{"compound": "MgCd2S3", "space_group": "P3m1", "method": "HSE", "unit cell volume [Å³]": 294.8, "number of atoms in the cell": 12, "volume per atom [Å³]": 24.56}
{"compound": "Dy1 Li5 S4", "space_group": "R-3m", "method": "r²SCAN", "unit cell volume (hexagonal axes, 60 atoms) [Å³]": 1085}
{"compound": "Al1 Rh1", "space_group": "Cmme", "method": "WC", "unit cell volume [Å³]": 221.9, "number of formula units Z": 8}
{"compound": "defect chalcopyrite MgGa2Se4", "method": "r²SCAN", "unit cell volume (Z = 2) [Å³]": 358.5, "volume per atom [Å³]": 25.60}
{"compound": "ThCr2Si2-type BaRh2As2", "method": "r²SCAN", "unit cell volume (Z = 2) [Å³]": 213.8}
{"compound": "Cs4Na2TlP3", "space_group": "Fmm2", "method": "r²SCAN", "unit cell volume (Z = 4) [Å³]": 1484}
{"compound": "Cd2Pb", "space_group": "Fm-3m", "method": "r²SCAN", "unit cell volume (Z = 4) [Å³]": 347.8}
{"compound": "α-VIr", "method": "r2SCAN+SOC", "unit cell volume [Å³]": 108.5, "number of formula units Z": 4}